First-principles data

1. AgAl5S8 (F-43m): r2SCAN meta-GGA RI 2.439
2. inverse spinel CoGa2O4 (#74), on the r2SCAN+U structure: r²SCAN+U with independent particles and HSE06's gap, at 589 nm RI 1.99, birefringence 0.0239; vs observed: CoGa2O4 (spinel, Fd-3m): refractive index = 2.212 (single crystal, at 300 nm, ellipsometry)